{"formula": "cubic CoSi(100)/hexagonal CdS(11-20) interface", "xc": "r2SCAN+rVV10", "remark": "this method failed a lab check: work of separation", "work of separation [J/m²]": 1.09}
{"formula": "C9H13NO4", "sg": "#9", "xc": "r2SCAN+rVV10", "field gradient Vzz (N) [×10²¹ V/m²]": 2.46, "field gradient's asymmetry (N)": 0.66, "quadrupole coupling size (N) [MHz]": 1.22, "highest NQR line (N) [MHz]": 1.11}
{"formula": "Ba2CuCr2F14", "sg": "#15", "xc": "r2SCAN+U", "bulk modulus [GPa]": 40}
{"formula": "Ba5IrSb2", "sg": "#62", "xc": "DFT-HSE06", "calculated band gap [eV]": 0.00}
{"formula": "ordered Ga0.75Al0.25P0.5Sb0.25As0.25", "sg": "#1", "case": "external pressure of 1 GPa", "xc": "ωB97X", "calculated smallest direct gap [eV]": 5.282}
{"formula": "NaAu3TiSe4", "sg": "#215", "xc": "DFT-HSE06", "calculated least direct gap [eV]": 1.51, "calculated band gap with spin-orbit coupling [eV]": 0.98, "calculated least direct gap with spin-orbit coupling [eV]": 1.33}
{"formula": "cubic double perovskite strontium magnesium tungstate (100) surface", "case": "a half layer of Sr2O2 termination above MgWO4", "xc": "DFT-r2SCAN", "outer atoms move out from slab middle (O) [Å]": 0.07, "outer atoms move out from slab middle (Sr) [Å]": -0.34}
{"formula": "ethanedioic acid", "sg": "#14", "xc": "r2SCAN+rVV10 shifted to the HSE06 gap", "refractive index at 589 nm (along b)": 1.58, "refractive index at 589 nm (perpendicular to the bc plane)": 1.63, "refractive index at 589 nm (along c)": 1.72}
{"formula": "Ta3GaB2", "sg": "P63/mmc", "xc": "DFT-r2SCAN", "energy of formation [eV per atom]": -0.60}
{"formula": "BaMnSi2S6", "sg": "#15", "xc": "DFT-r2SCAN", "electron mass (at 4° from c) [m_e]": 0.68, "electron mass (along b) [m_e]": 3.3, "electron mass (at 4° from the normal to the bc plane) [m_e]": 8.4}
{"formula": "amorphous silicon magnesium oxynitride (Mg/(Si+Mg) = 0.06, N/(N+O) = 0.73)", "xc": "r2SCAN+rVV10", "remark": "a learned potential made the glass", "density [g/cm³]": 2.87}
{"formula": "Sr4RhPd", "sg": "C2/c", "xc": "DFT-r2SCAN", "mean Bader basin volume (Sr) [Å³]": 26.4, "mean Bader basin volume (Rh) [Å³]": 40.4, "mean Bader basin volume (Pd) [Å³]": 53.0}